First-principles data

Q: What does r2SCAN+rVV10 with HSE06 band edges give for bcc Cs(100) on cubic InP(110) (remark: this method failed a lab check: a barrier's change between two metals on one substrate)?
A: The n-SBH is -0.01 eV and the p-SBH is 1.40 eV.

Q: What does r2SCAN+rVV10 with HSE06 band edges give for face-centered cubic Pt(111) on vacancy-ordered double perovskite Cs2ZrCl6(111) (remark: this method failed a lab check: a barrier's change between two metals on one substrate)?
A: The n-SBH is 1.98 eV and the p-SBH is 2.95 eV.